- LiAsP2O7 [C2]: r2SCAN volume of the unit cell (22 atoms) 250.6 Å³
- Ni2CoAl3 [P3m1]: AM05 volume of the unit cell (6 atoms) 74.48 Å³